With DFT (r2SCAN), we obtain for La<sub>8</sub>C<sub>3</sub>NCl<sub>4</sub> (R-3m) a unit-cell volume (hexagonal axes) of 1115 Å³ and a number of formula units Z of 3.

With DFT-PBEsol, we obtain for MnHfTi<sub>4</sub>N<sub>5</sub> (P4/nmm) a volume of the conventional unit cell of 217.4 Å³ and a number of formula units Z of 2.

Calculations on LiYTe<sub>2</sub> (R3m) with HSE06+D3(BJ) yield a unit cell volume (hexagonal axes, Z = 3) of 409.3 Å³.

Calculations on RbNaIn<sub>2</sub>Si<sub>2</sub> (P4mm) with hybrid DFT (HSE06) yield a unit cell volume (6 atoms) of 172.3 Å³.

With hybrid DFT (HSE06), we obtain for BaCaAg<sub>2</sub>Sn<sub>2</sub> (Imm2) a cell volume V of 333.8 Å³ and a number of formula units Z of 2.

Calculations on CrCu<sub>5</sub> (Cmmm) with r2SCAN+rVV10 (remark: not the ground state) yield a volume of the unit cell (12 atoms) of 143.4 Å³.

With DFT-PBEsol, we obtain for Sc<sub>5</sub>SbBi<sub>4</sub> (I4/m) a conventional cell volume (Z = 2) of 517.1 Å³.

With r2SCAN+U, we obtain for Cu3Nb2O8 (P-1) a volume of the unit cell of 149.8 Å³ and a number of atoms in the cell of 13.

With r2SCAN+D4, we obtain for NH4H2PBr2 (P21/m) a cell volume V (20 atoms) of 330.0 Å³.

With r2SCAN+rVV10, we obtain for La<sub>2</sub>Mn<sub>2</sub>O<sub>3</sub>S<sub>2</sub> (I4/mmm) (remark: not the ground state) a unit-cell volume (Z = 2) of 302.5 Å³.

Calculations on HfIrSn (P-62c) with DFT-PBE yield a volume of the unit cell of 346.1 Å³ and a number of atoms in the cell of 18.

With PET-OMat-S (machine-learned potential), we obtain for CrMoCN (P-6m2) a conventional cell volume of 73.78 Å³ and a number of atoms in the cell of 8.

Calculations on MgIn<sub>2</sub>SnO<sub>6</sub> (R3) with DFT (r2SCAN) yield a cell volume V (hexagonal axes) of 358.8 Å³ and a number of atoms in the cell of 30.

With DFT (LDA), we obtain for CsHg<sub>2</sub> (Imma) a unit cell volume of 396.4 Å³ and a number of formula units Z of 4.

With DFT (r2SCAN), we obtain for Cr<sub>3</sub>TiS<sub>6</sub> (Cmc2<sub>1</sub>) a conventional cell volume of 712.0 Å³, a number of atoms in the cell of 40 and a volume per atom of 17.80 Å³.

With DFT (r2SCAN), we obtain for Mg<sub>5</sub>Ag<sub>2</sub>Sb<sub>4</sub> (I-4) a volume of the conventional unit cell of 587.0 Å³ and a number of formula units Z of 2.